Simulation summary

trigonal Nd₂O₂Se(01-11)/orthorhombic AlInN₂(100) [wurtzite (11-20)] heterojunction / r²SCAN+rVV10 with HSE06 band edges (remark: 4f levels left out) / valence-band offset (film minus the substrate) 0.429 eV / conduction-band offset (film minus the substrate) 0.896 eV
cubic C(110)/rhombohedral Ba₂BiSbO₆(10-14) heterojunction / r²SCAN+rVV10 with HSE06 band edges / valence-band offset (film minus the substrate) -0.05 eV / conduction-band offset (film minus the substrate) 2.55 eV
tetragonal PdSe(001)/cubic CsCl(100) heterojunction / r²SCAN+rVV10 with HSE06 band edges / valence-band offset (film minus the substrate) 1.51 eV / conduction-band offset (film minus the substrate) -4.17 eV
tetragonal ZrO₂(100)/cubic LaAlO₃(110) heterojunction / r²SCAN+rVV10 with HSE06 band edges / valence-band offset (film minus the substrate) 0.38 eV / conduction-band offset (film minus the substrate) 1.20 eV